Calculated properties

1. BaBiSe2F (P4/nmm), +1.5% uniaxial strain along [110]: HSE mean ε_trans -0.398 %
2. rhombohedral ZnHgTi2O6 (R3), uniaxial strain ∥ [0001]: +2.4%: r²SCAN mean ε_trans -0.482 %
3. hexagonal MoAlB4 (P6/mmm), uniaxial strain ∥ [1-100]: -1.6%: GGA-PBEsol mean ε_trans 0.310 %